DFT results

* MoRuGe (space group F-43m, cubic): r²SCAN volume of the unit cell 200.4 Å³, number of atoms in the cell 12